DFT results

Formula  Space group  System  Functional  Remark  Result
IrPd2Zn5  I4/mmm  -  r2SCAN  -  n(Ir 5d) per atom summed over filled states 8.6; EF-referenced center of mass of the occupied Ir 5d partial DOS -2.56 eV; n(Pd 4d) per atom summed over filled states 9.5; EF-referenced center of mass of the occupied Pd 4d partial DOS -3.21 eV; n(Zn 3d) per atom summed over filled states 10; EF-referenced center of mass of the occupied Zn 3d partial DOS -7.54 eV
BeZnS2  I-42d  -  r2SCAN  -  heat of formation -1.11 eV/atom
Ba2GeS4  Pnma  -  r2SCAN+rVV10  -  elastic tensor component C44 5.4 GPa; elastic tensor component C55 12.0 GPa; elastic tensor component C66 21.7 GPa
MoAlSi amorphous alloy (atomic ratio Mo:Al:Si = 49:22:29)  -  -  r2SCAN  a learned potential made the glass; this method failed its lab check  total thermal conductivity κ_tot at 100 K 1.60 W m⁻¹ K⁻¹; total thermal conductivity κ_tot at 150 K 2.26 W m⁻¹ K⁻¹; total thermal conductivity κ_tot at 200 K 2.87 W m⁻¹ K⁻¹; total thermal conductivity κ_tot at 250 K 3.47 W m⁻¹ K⁻¹; total thermal conductivity κ_tot at 400 K 5.24 W m⁻¹ K⁻¹; total thermal conductivity κ_tot at 500 K 6.44 W m⁻¹ K⁻¹
Bi2O3 (bismuth trioxide)  P2/c  -  r2SCAN+D4  -  energy relative to competing phases 27 meV atom⁻¹
Li(O2)4  R-3m  -  r2SCAN  -  saturation magnetisation μ_0M_s 0.32 T; spin polarization ratio at the Fermi level -100 %
K3CeAc2Se6  C2/m  -  r2SCAN+rVV10  -  EFG tensor eigenvalue Vzz for Ac 10.7 ×10²¹ V/m²; EFG asymmetry parameter η at the Ac site 0.02
Pd0.492Rh0.508  Fm-3m  random solid solution  r2SCAN  -  heat of formation 0.08 eV/atom
NbMoC2  P-62m  -  r2SCAN+D3(BJ)-ATM  -  heat of formation -0.23 eV/atom
YAs3O9  Cc  -  r2SCAN  -  elastic tensor component C46 2.7 GPa
NbNi3Ga2  P4/mmm  -  r2SCAN  -  n(Ga 4p) per atom summed over filled states 2.5; EF-referenced center of mass of the occupied Ga 4p partial DOS -4.71 eV
xenotime-type dysprosium arsenate  -  -  HSE06  4f levels left out  computed energy gap 6.08 eV